With rev-vdW-DF2, we obtain for Ga6Al2Se5S3 (P3m1) (at 1 gigapascals) a volume of 23.0 Å³ per atom. Calculations on BaS6 (C2/c) with MACE-MPA-0 (machine-learned potential) (remark: without LO-TO splitting) yield a highest phonon wavenumber at q = 0 (without LO–TO splitting) of 434 cm⁻¹. With DFT (r2SCAN), we obtain for MoNi4Ru (Cmcm) an electron occupation of the 4d subshell per molybdenum atom of 5.3, a band center ε_4d − EF of occupied Mo states of -3.43 eV, an electron occupation of the 3d subshell per nickel atom of 8.8, a band center ε_3d − EF of occupied Ni states of -2.19 eV, an electron occupation of the 4d subshell per ruthenium atom of 7.3 and a band center ε_4d − EF of occupied Ru states of -3.39 eV. Calculations on Zr2Se (Pnnm) with DFT (r2SCAN) yield a theoretical electronic band gap of 0.00 eV. With DFT (PBEsol), we obtain for YPt6Sb (P4/mmm) a volume of 16.6 Å³ per atom. Calculations on K4Sr2SnP4 (Cc) with r2SCAN+rVV10 yield a me* (DOS) of 0.31 m0, a CB effective density of states at 300 K of 4.2e+18 cm^-3, an energy separation to the next conduction band of 0.98 eV, a hole mass of 1.1 m0, a hole DOS mass mdh of 1.5 m0 and an effective density of states at the valence band edge at 300 K of 4.8e+19 cm^-3. With DFT (r2SCAN), we obtain for a (010) slab of CsRbPdS2 (Imm2) (11.0-Å-thick slab) a theoretical direct band gap of 0.875 eV. Calculations on K3Y2ScS6 (C2/m) (temperature: 600 K) with r2SCAN+rVV10 yield a lattice contribution to the thermal conductivity of 2.0 W/(m K), an isotope-pure lattice thermal conductivity (LTC) of 2.0 W/(m K), a lattice thermal conductivity at a grain size of 100 nm of 1.7 W/(m K), a thermal diffusivity α (lattice only) of 1.2 mm²/s, a CV/V of 1.65 MJ/(m³ K) and an anharmonic phonon linewidth as a percentage of phonon frequency (weighted by heat capacity) of 3.1. Calculations on Hf3Zn (Pm-3m) with DFT (r2SCAN) yield a compression modulus of 108 GPa. Calculations on PaUSbN2 (I4mm) with hybrid DFT (HSE06) yield a theoretical electronic band gap of 0.21 eV. Calculations on Sr2Zn3InGe4 (P-4m2) with DFT (r2SCAN) yield a ⟨ε2^inter⟩ (800–2500 nm) of 12. Calculations on GdErH2I4 (P-6m2) with r2SCAN+rVV10 yield an enthalpy of formation of -1.38 eV/atom.